Computed values

When YbP (Fm-3m) is measured, the density is 7.907 g/cm³ (X-ray). DFT (r2SCAN) gives cubic YbP in Fm-3m, No. 225 an E_hull of 0.0 meV/atom, a cohesive energy per atom of 4.14 eV atom⁻¹, a density of states at the Fermi energy of 2.27 per eV per atom, an unrenormalised electronic heat capacity coefficient of 10.72 mJ/(mol K²), a mass density of 7.69 g/cm³ and an energy of formation including the spin-orbit interaction of -1.499 eV atom⁻¹.

DFT (r2SCAN) gives cubic CmRe2O8 in Fm-3m, No. 225 an E_hull of 46 meV/atom, a cohesive energy per atom of 5.92 eV atom⁻¹, a density of states at the Fermi energy of 0.40 per eV per atom, an unrenormalised electronic heat capacity coefficient of 1.14 ×10⁻⁴ k_B/K per atom, a mass density of 5.54 g/cm³ and a M_tot of 6.49 μB per formula unit.

DFT (r2SCAN) predicts that monoclinic ordered Zr0.25Ti0.75Si in Pm, No. 6 has an E_hull of 26 meV/atom, a cohesive energy per atom of 5.62 eV atom⁻¹, a density of states at the Fermi energy of 0.25 per eV per atom, an unrenormalised electronic heat capacity coefficient of 1.16 mJ/(mol K²) and a mass density of 4.64 g/cm³.

DFT (r2SCAN) predicts that orthorhombic Ir2Ta in Cmmm, No. 65 has an E_hull of 0.0 meV/atom, a cohesive energy per atom of 8.12 eV atom⁻¹, a density of states at the Fermi energy of 0.42 per eV per atom, an unrenormalised electronic heat capacity coefficient of 2.94 mJ/(mol K²), a mass density of 20.57 g/cm³ and an energy of formation including the spin-orbit interaction of -0.726 eV atom⁻¹.

DFT (r2SCAN) predicts that orthorhombic ordered LaGa0.5Al1.5 in Fmmm, No. 69 has an E_hull of 16 meV/atom, a cohesive energy per atom of 4.18 eV atom⁻¹, a density of states at the Fermi energy of 0.52 per eV per atom, an unrenormalised electronic heat capacity coefficient of 3.69 mJ/(mol K²) and a mass density of 4.70 g/cm³.

DFT (r2SCAN) gives orthorhombic Hf7Sb2As2 in Imm2, No. 44 an E_hull of 67 meV/atom, a cohesive energy per atom of 5.73 eV atom⁻¹, a density of states at the Fermi energy of 0.64 per eV per atom, an unrenormalised electronic heat capacity coefficient of 16.5 mJ/(mol K²), a mass density of 11.87 g/cm³ and an energy of formation including the spin-orbit interaction of -0.698 eV atom⁻¹.

DFT (r2SCAN) gives Li4PaNp3S8 in R-3m an E_hull of 42 meV/atom, a cohesive energy per atom of 4.93 eV atom⁻¹, a density of states at the Fermi energy of 0.22 per eV per atom, an unrenormalised electronic heat capacity coefficient of 8.3 mJ/(mol K²), a mass density of 5.99 g/cm³ and an energy of formation including the spin-orbit interaction of -1.811 eV atom⁻¹.

DFT (r2SCAN) predicts that monoclinic Zn22Ni3 in C2/m, No. 12 has an E_hull of 0.0 meV/atom, a cohesive energy per atom of 1.99 eV atom⁻¹, a density of states at the Fermi energy of 0.16 per eV per atom, an unrenormalised electronic heat capacity coefficient of 9.5 mJ/(mol K²) and a mass density of 7.89 g/cm³.

DFT (r2SCAN) gives orthorhombic Zn3PdCa in Cmcm, No. 63 an E_hull of 94 meV/atom, a cohesive energy per atom of 2.50 eV atom⁻¹, a density of states at the Fermi energy of 0.48 per eV per atom, an unrenormalised electronic heat capacity coefficient of 5.60 mJ/(mol K²) and a mass density of 6.21 g/cm³.

DFT (r2SCAN) gives L10-ordered GaMn an E_hull of 0.0 meV/atom, a cohesive energy per atom of 3.27 eV atom⁻¹, a density of states at the Fermi energy of 0.33 per eV per atom, an unrenormalised electronic heat capacity coefficient of 1.56 mJ/(mol K²) and a mass density of 7.33 g/cm³.

DFT (r2SCAN) gives hexagonal AlPt2Pa in P6_3/mmc, No. 194 an E_hull of 0.0 meV/atom, a cohesive energy per atom of 6.45 eV atom⁻¹, a density of states at the Fermi energy of 0.67 per eV per atom, an unrenormalised electronic heat capacity coefficient of 6.32 mJ/(mol K²), a mass density of 14.23 g/cm³ and an energy of formation including the spin-orbit interaction of -1.139 eV atom⁻¹.

r2SCAN+rVV10 gives monoclinic BiAu2BaSb in P2_1/m, No. 11 an E_hull of 0.0 meV/atom, a cohesive energy per atom of 3.69 eV atom⁻¹, a density of states at the Fermi energy of 0.30 per eV per atom, an unrenormalised electronic heat capacity coefficient of 3.50 mJ/(mol K²), a mass density of 10.52 g/cm³ and an energy of formation including the spin-orbit interaction of -0.636 eV atom⁻¹.